Simulation summary

GGA-PBEsol predicts that ordered Hf$_{1.5}$Zr$_{2.5}$Zn (Amm2) (remark: doubtful) has a c-axis lattice parameter of 20.29 Å.

r²SCAN+rVV10 predicts that HfGeTe$_{4}$ (Cmc2$_{1}$) has an aa component of the lattice thermal conductivity tensor at 300 K (BTE with r2SCAN force constants) of 6.38 W/(m K), a κ$_{L}$ along b at 300 K (r2SCAN, phonon BTE) of 0.96 W/(m K), a κ$_{L}$,c(300 K) from DFT (r2SCAN) + phonon BTE of 2.49 W/(m K), a Λ at κ$_{cum}$/κ$_{L}$ = 0.5 (r2SCAN phonon BTE, 300 K) of 44.5 nm, a r2SCAN-BTE orientationally averaged lattice thermal conductivity at 300 K in the isotopically pure limit of 3.33 W/(m K) and a fractional four-phonon contribution to the inverse lifetime of heat-carrying phonons at 300 K from Boltzmann transport theory at the r2SCAN level of 4.0 %.

HSE06+SOC predicts that p-type carriers in Ti$_{2}$SrBa$_{2}$O$_{7}$ (I4/mmm) has a Seebeck coefficient at 300 K and a carrier concentration of 1e+18 cm⁻³ of 796 μV K⁻¹, a Seebeck coefficient at 300 K and a carrier concentration of 1e+19 cm⁻³ of 597 μV K⁻¹, a Seebeck coefficient at 300 K and a carrier concentration of 1e+20 cm⁻³ of 399 μV K⁻¹ and a Seebeck coefficient at 300 K and a carrier concentration of 1e+21 cm⁻³ of 202 μV K⁻¹.

r²SCAN+rVV10 predicts that AgFrS (Cmcm) has an E_above_hull of 0.0 meV/atom, a mass density of 5.94 g/cc and a ΔE$_{f}$ with SOC of -0.764 eV per atom.

r²SCAN predicts that Ag$_{7}$SrF$_{12}$ (Cm) has an average Ag Bader charge of 0.98 e, an average Sr Bader charge of 1.75 e and an average F Bader charge of -0.72 e.

r²SCAN+SOC predicts that Nb₂FePdSn₂ (#122) (remark: The undoped crystal's own electrons and holes change the coefficient by 10 μV/K or more up to 10¹⁹ per cm³ at 600 K and up to 10²⁰ at 900 K, and the second set's often at heavier doping and lower temperature too. Those values, of which some even have their sign reversed, hang on the gap, and on giving electrons and holes the same relaxation time. HSE06 gives these bands a gap of 0.81 eV) has a Seebeck tensor component S$_{aa}$ at 600 K without doping of -41 μV K⁻¹, a Seebeck tensor component S$_{aa}$ at 900 K without doping of -30 μV K⁻¹, an intrinsic c-axis thermopower at 600 K of -554 μV K⁻¹ and an intrinsic c-axis thermopower at 900 K of -382 μV K⁻¹.

HSE gives VCaKO$_{4}$ (Cmcm) a net spin moment of 0.00 μB per atom.

r²SCAN+SOC predicts that conduction electrons in LaH$_{6}$P$_{3}$O$_{6}$ (P-1) (remark: The electrons are so heavy that they may hop rather than move in bands, which the calculation assumes) has a maximum power factor per unit relaxation time (PF/τ) at 300 K of 0.84 ×10¹⁰ W/(m K² s), a maximum power factor per unit relaxation time (PF/τ) at 600 K of 0.61 ×10¹⁰ W/(m K² s) and a maximum power factor per unit relaxation time (PF/τ) at 900 K of 0.49 ×10¹⁰ W/(m K² s).